Calculated properties

K₂Li₂Se₄Zr (C2/m) | r²SCAN | mean Bader charge (K): 0.81 e | mean Bader charge (Li): 0.87 e | mean Bader charge (Zr): 2.09 e | mean Bader charge (Se): -1.36 e
Bi₂BrO₄Pr (P4/mmm), holes | HSE06 | Seebeck coefficient at 900 K (doping 1e+18 per cm³): 728 μV/K | Seebeck coefficient at 900 K (doping 1e+19 per cm³): 530 μV/K | Seebeck coefficient at 900 K (doping 1e+20 per cm³): 334 μV/K | Seebeck coefficient at 900 K (doping 1e+21 per cm³): 156 μV/K
GdScO3 (Pnma) | r²SCAN | mean linear thermal expansion (1000 K): 9.2 ppm/K | mean linear thermal expansion (1300 K): 9.3 ppm/K
SrCuMgF6 (P-31c) | r²SCAN | electron density of states mass: 16 m_e | effective density of conduction states at 300 K: 1.6e+21 per cm³ | distance to the next conduction band of its spin: 0.00 eV | distance to the conduction bottom of the other spin: 3.31 eV | hole mass: 43 m_e | hole density of states mass: 12 m_e